DFT results

rSCAN run on BaScTi2O6 [P4/mmm] (remark: another spin order may be lower) finished: net magnetic moment = 0.50 μB per formula unit
r2SCAN run on KGdF4 [P-6] (remark: the magnetic order is undecided) finished: net magnetic moment = 7.00 μB per formula unit
r2SCAN+U run on CrVO3 [R-3] finished: net magnetic moment = 0.00 μB per formula unit
r2SCAN run on Y₃BiSe₂ [P3̄m1] finished: net magnetic moment = 0.00 μB per formula unit